{"formula": "CaSrBaF6", "sg": "No. 44", "xc": "optB88-vdW", "conventional cell volume [Å³]": 303.6, "number of formula units Z": 2}
{"formula": "In3AlN2PAs", "sg": "No. 1", "xc": "HSE06", "volume of the conventional unit cell (8 atoms) [Å³]": 150.9, "volume per atom [Å³]": 18.87}
{"formula": "Ta2CP", "sg": "P63/mmc", "xc": "LAK", "cell volume (Z = 2) [Å³]": 110.3, "volume per atom [Å³]": 13.79}
{"formula": "ordered Cd0.5Hg0.5S0.5Te0.5", "sg": "No. 160", "xc": "r²SCAN", "cell volume V (hexagonal axes, 12 atoms) [Å³]": 365.4, "volume per atom [Å³]": 30.45}
{"formula": "AlScSi2", "sg": "No. 164", "xc": "HSE06", "cell volume [Å³]": 142.0, "number of atoms in the cell": 8}
{"formula": "Ga3FeZn8O9N3", "sg": "No. 1", "xc": "r²SCAN", "unit cell volume [Å³]": 283.0, "number of atoms in the cell": 24, "volume per atom [Å³]": 11.79}
{"formula": "Be2Zn2SeS3", "sg": "No. 4", "xc": "r2SCAN+rVV10", "unit cell volume [Å³]": 277.4, "number of formula units Z": 2}
{"formula": "NiMgGe", "sg": "No. 216", "xc": "r²SCAN", "unit cell volume (12 atoms) [Å³]": 191.2, "volume per atom [Å³]": 15.93}
{"formula": "SnIn", "sg": "C2/m", "xc": "r²SCAN", "conventional cell volume [Å³]": 106.8, "number of atoms in the cell": 4}
{"formula": "Mo3S3Se2Te", "sg": "No. 156", "xc": "GFN1-xTB (tight binding)", "remark": "doubtful: it relaxed to a cell whose proportions differ from the given one's by over 8%", "unit cell volume (Z = 1) [Å³]": 167.2}
{"formula": "TaSe2", "sg": "P-6m2", "xc": "r2SCAN+D4", "unit-cell volume (Z = 4) [Å³]": 271.8}
{"formula": "CaSe", "sg": "F-43m", "xc": "r²SCAN", "volume of the conventional unit cell [Å³]": 282.2, "number of atoms in the cell": 8}
{"formula": "Hf3Mo2WN6", "sg": "R32", "xc": "r2SCAN+SOC", "volume of the conventional unit cell (hexagonal axes, 36 atoms) [Å³]": 453.3}
{"formula": "InF3 (indium trifluoride)", "sg": "No. 167", "xc": "PBEsol", "unit cell volume (hexagonal axes, 24 atoms) [Å³]": 367.2}
{"formula": "C8H4FN3O3", "sg": "P-1", "xc": "r2SCAN+rVV10", "volume of the unit cell (Z = 2) [Å³]": 374.7, "volume per atom [Å³]": 9.860}
{"formula": "MoLa3S6", "sg": "No. 11", "xc": "HSE06+D3", "unit cell volume [Å³]": 433.0, "number of atoms in the cell": 20}
{"formula": "KBi2", "sg": "Fd-3m", "xc": "PET-OMAD-S (machine-learned potential)", "volume of the conventional unit cell (24 atoms) [Å³]": 841.3}
{"formula": "Pt4Sc2YLaMg2", "sg": "No. 21", "xc": "PBEsol", "cell volume V (20 atoms) [Å³]": 416.3, "volume per atom [Å³]": 20.82}
{"formula": "C54 titanium disilicide", "xc": "r²SCAN", "unit cell volume [Å³]": 335.7, "number of formula units Z": 8}
{"formula": "TiSi (titanium monosilicide)", "sg": "No. 65", "xc": "PBE", "cell volume V (4 atoms) [Å³]": 58.54, "volume per atom [Å³]": 14.63}
{"formula": "Ni2Co2RuFe", "sg": "No. 6", "xc": "PBE", "volume of the conventional unit cell (6 atoms) [Å³]": 69.49}
{"formula": "LaY5As5P", "sg": "Cm", "xc": "r²SCAN", "cell volume [Å³]": 605.6, "number of atoms in the cell": 24}
{"formula": "BaRuPF", "sg": "P4/nmm", "xc": "r²SCAN", "conventional cell volume [Å³]": 156.0, "number of atoms in the cell": 8}
{"formula": "ordered K0.25Na0.75H", "sg": "No. 221", "xc": "PBE", "unit cell volume (8 atoms) [Å³]": 132.2}
{"formula": "Pt3W", "sg": "No. 123", "xc": "LDA", "unit cell volume (Z = 1) [Å³]": 59.11, "volume per atom [Å³]": 14.78}
{"formula": "MnLa2CaO6", "sg": "No. 148", "xc": "AM05", "conventional cell volume (hexagonal axes) [Å³]": 385.8, "number of atoms in the cell": 30}
{"formula": "Np2Ba3O7", "sg": "No. 139", "xc": "r²SCAN", "unit cell volume [Å³]": 439.2, "number of atoms in the cell": 24}
{"formula": "Ba2NaN", "sg": "No. 164", "xc": "r2SCAN+rVV10", "conventional cell volume (Z = 1) [Å³]": 143.5}
{"formula": "Ba2HgS3", "sg": "Pnma", "xc": "r²SCAN", "cell volume (Z = 4) [Å³]": 683.8, "volume per atom [Å³]": 28.49}
{"formula": "half-Heusler IrZrSb", "xc": "PBEsol", "unit cell volume (12 atoms) [Å³]": 249.1}
{"formula": "TiZrBa2O6", "sg": "No. 225", "xc": "PBEsol", "cell volume [Å³]": 540.5, "number of formula units Z": 4}
{"formula": "rutile vanadium(IV) oxide", "sg": "No. 136", "xc": "HSE06", "cell volume V (6 atoms) [Å³]": 58.33}